Calculations on bismuth scandium oxide (BiScO3) (space group Pnma) (300 K) with DFT-r2SCAN yield a cubic-to-harmonic force ratio in percent at classical thermal displacements of 16, a four-phonon scattering as a percentage of all scattering of heat-carrying phonons of 21 and a percentage of κ_lat carried by phonon coherences of 20. With r2SCAN+rVV10, we obtain for barium phosphide (BaP) (space group Pbca) (600 K) a cubic-to-harmonic force ratio in percent at classical thermal displacements of 29, a four-phonon scattering as a percentage of all scattering of heat-carrying phonons of 12 and a percentage of κ_lat carried by phonon coherences of 12. Calculations on BaGe2O5 (space group Cmce) (300 K) with DFT-r2SCAN yield a cubic-to-harmonic force ratio in percent at classical thermal displacements of 14, a four-phonon scattering as a percentage of all scattering of heat-carrying phonons of 5 and a percentage of κ_lat carried by phonon coherences of 7. With DFT-r2SCAN, we obtain for HfZr2Pd4Sb4 (space group I-42m) (at 300 K) a cubic-to-harmonic force ratio in percent at classical thermal displacements of 15, a four-phonon scattering as a percentage of all scattering of heat-carrying phonons of 3 and a percentage of κ_lat carried by phonon coherences of 1.